DFT results

crystal & symmetry & case & method & remark & theoretical E$_{gap}$ [eV] \\
\hline
MoCu$_3$ & Pmmm & - & PBEsol & - & 0.0 \\
K$_3$PtIn$_3$O$_8$ & R$\bar{3}$m & - & HSE06 & - & 3.6 \\
Ba$_2$Sc$_2$(B$_2$O$_5$)(BO$_3$)$_2$ & P$\bar{1}$ & - & PBE0 & - & 7.0 \\
PbAm$_2$O$_2$ & I4/mmm & - & HSE06 & - & 0.0 \\
Ce2UNpN6 & P21/c & - & HSE06 & - & 1.0 \\
beta-Ni$_2$P$_2$O$_7$ & - & (110) surface, film thickness 9.9 Å & HSE06 & not the ground state & 4.4 \\
Sr$_2$Tl$_2$Se$_5$ & Ima2 & - & BLYP & - & 0.0 \\
GaAl$_4$N$_2$Sb$_3$ & R3m & - & HSE06 & - & 0.0 \\